Ce(AsO4)Br (space group C2/m, No. 12) by r²SCAN => formation energy from the elements -2.19 eV/atom
SrSeF6 (space group Fm-3m, No. 225) by r²SCAN shifted to the HSE06 gap => lowest photon energy with direct absorption coefficient α_dir ≥ 10 μm⁻¹ 6.03 eV, coefficient of direct absorption for 589 nm light 0.00 per μm, maximum theoretical PV efficiency for a 0.5-micrometer-thick absorber (direct absorption only) 0.0 %
BaRuZn2Ge (space group P4/mmm, No. 123) by r²SCAN => Im ε_inter at ħω = 0.5 eV 0.39, Im ε_inter at ħω = 0.75 eV 0.83, Im ε_inter at ħω = 1 eV 2.3, Im ε_inter at ħω = 1.25 eV 4.1, Im ε_inter at ħω = 1.5 eV 5.4, Im ε_inter at ħω = 2 eV 12
Co6AlSi (space group P4/mmm) by r²SCAN => density of states at the Fermi level 0.41 per eV per atom
Cu2CdGeSTe3 (space group Cm) by SevenNet-0 (machine-learned potential) => lowest zone-center optical phonon frequency (negative if imaginary) 37.54 cm^-1
Fr2Pu2O7 (space group C2/m) by r²SCAN => Pu-projected spin moment magnitude from a calculation with spin-orbit coupling 1.63 μ_B, net μ_spin (SOC) 3.81 μB per formula unit
Cu2HfTe2Se (space group C2/m), F on Te's site, site 4i at 0.42 0 0.63 by r²SCAN with HSE06 band edges => trap level Et − Ev (+/0) 0.82 eV, trap depth Ec − Et (+/0) 0.07 eV
PdSe6Br2 (space group P-1, No. 2) by HSE06 + spin-orbit coupling => number density of carriers of each sign without doping at 900 K 1.8e+16 cm⁻³
Ba2PbSi2O6(SO4) (space group Pnma) by r²SCAN => electron mass parallel to the b-axis 0.67 m_0, effective mass of electrons along the crystallographic a axis 1.0 m_0, effective mass of electrons along the crystallographic c axis 13 m_0
C13H20BrNO4 (space group P-1, No. 2) by r²SCAN+rVV10 => density of states effective mass for electrons 5.8 m_0, conduction-band effective DOS at 300 K 3.5e+20 cm⁻³, energy difference between the first and second conduction bands 0.19 eV, hole effective mass 22 m_0, valence band DOS mass 10 m_0, effective DOS Nv (T = 300 K) 8.4e+20 cm⁻³
ZnIn3N4 (space group P-43m) by r²SCAN+rVV10, from the Fermi surface => directionally averaged Drude plasma energy 3.17 eV
YNiBN (space group P4/nmm, No. 129) by r²SCAN => elastic stiffness constant C11 304 GPa, elastic stiffness constant C12 151 GPa, elastic stiffness constant C13 112 GPa, elastic stiffness constant C33 386 GPa, elastic stiffness constant C44 110 GPa, elastic stiffness constant C66 156 GPa
Pb4GeTeS4 (space group R3m, No. 160) by HSE => theoretical E_gap 0.88 eV
PON (space group I212121, No. 24), valence-band holes by HSE06 + spin-orbit coupling => S (900 K, doping 1e+18 cm⁻³) 745 μV K⁻¹, S (900 K, doping 1e+19 cm⁻³) 547 μV K⁻¹, S (900 K, doping 1e+20 cm⁻³) 351 μV K⁻¹, S (900 K, doping 1e+21 cm⁻³) 172 μV K⁻¹
AlGaN2 (0001)–Mg3La interface by r²SCAN with HSE06 band edges (remark: this method failed its lab check) => n-type barrier height 0.92 eV, p-type barrier height 3.26 eV
Cs2U3S8 (space group C2/m, No. 12) by r²SCAN+rVV10 shifted to the HSE06 gap => refractive index at 589 nm normal to the bc plane 2.33, index of refraction along b at a wavelength of 589 nm 2.77, index of refraction for c-polarized light (589 nm) 2.86